{"formula": "Ni0.63Ir0.28P0.09 amorphous alloy", "xc": "r²SCAN", "remark": "a learned potential made the glass; some cells are partly ordered", "DOS at the Fermi level [per eV per atom]": 1.3, "noninteracting Sommerfeld coefficient [×10⁻⁴ k_B/K per atom]": 3.7}
{"formula": "Zr0.54W0.28Al0.18 amorphous alloy", "xc": "r²SCAN", "remark": "a learned potential made the glass", "DOS at the Fermi level [per eV per atom]": 0.86, "noninteracting Sommerfeld coefficient [×10⁻⁴ k_B/K per atom]": 2.4}
{"formula": "Ti0.7Ca0.24W0.06 amorphous alloy", "xc": "r²SCAN", "remark": "a learned potential made the glass; the alloy has partly unmixed", "DOS at the Fermi level [per eV per atom]": 1.2, "noninteracting Sommerfeld coefficient [×10⁻⁴ k_B/K per atom]": 3.4}
{"formula": "Zr0.5Ti0.31Al0.19 amorphous alloy", "xc": "r²SCAN", "remark": "a learned potential made the glass", "DOS at the Fermi level [per eV per atom]": 1.1, "noninteracting Sommerfeld coefficient [×10⁻⁴ k_B/K per atom]": 3.1}
{"formula": "Dy", "sg": "Im-3m", "xc": "r²SCAN", "DOS at the Fermi level [per eV per atom]": 2.20, "γ_bare [mJ/(mol K²)]": 5.18, "mass per unit volume [g cm⁻³]": 8.44, "observed": "density 8.23 g/cm³ (β bcc, 1654 K); Dy (P63/mmc): Sommerfeld coefficient 4.5 mJ/(mol K²)"}
{"formula": "a-W0.52Hf0.08B0.4", "xc": "r²SCAN", "remark": "a learned potential made the glass", "DOS at the Fermi level [per eV per atom]": 0.39, "noninteracting Sommerfeld coefficient [×10⁻⁴ k_B/K per atom]": 1.12}
{"formula": "Ni0.67Ir0.22Ta0.11 amorphous alloy", "xc": "r²SCAN", "remark": "a learned potential made the glass; some cells are partly ordered", "DOS at the Fermi level [per eV per atom]": 1.2, "noninteracting Sommerfeld coefficient [×10⁻⁴ k_B/K per atom]": 3.5}
{"formula": "Ta0.63Zr0.37 amorphous alloy", "xc": "r²SCAN", "remark": "a learned potential made the glass; some cells are partly ordered", "DOS at the Fermi level [per eV per atom]": 0.99, "noninteracting Sommerfeld coefficient [×10⁻⁴ k_B/K per atom]": 2.8}
{"formula": "Zr0.68Pt0.05Si0.08P0.19 amorphous alloy", "xc": "r²SCAN", "remark": "a learned potential made the glass", "DOS at the Fermi level [per eV per atom]": 0.75, "noninteracting Sommerfeld coefficient [×10⁻⁴ k_B/K per atom]": 2.2}
{"formula": "amorphous W51Y20P17Al12", "xc": "r²SCAN", "remark": "a learned potential made the glass; the alloy has partly unmixed", "DOS at the Fermi level [per eV per atom]": 0.56, "noninteracting Sommerfeld coefficient [×10⁻⁴ k_B/K per atom]": 1.6}
{"formula": "PrTbYb2S6", "sg": "P21/m", "xc": "r²SCAN+rVV10", "DOS at the Fermi level [per eV per atom]": 0.49, "γ_bare [mJ/(mol K²)]": 11.5, "mass per unit volume [g cm⁻³]": 6.02, "μ_tot (excl. Pr 4f and Tb 4f moments) [μB per formula unit]": 0.00}
{"formula": "fcc Sm", "xc": "r²SCAN", "DOS at the Fermi level [per eV per atom]": 1.24, "γ_bare [mJ/(mol K²)]": 2.92, "mass per unit volume [g cm⁻³]": 7.39, "observed": "Sm (α, R-3m): Sommerfeld coefficient 8.1 mJ/(mol K²), density 7.54 g/cm³ (293 K)"}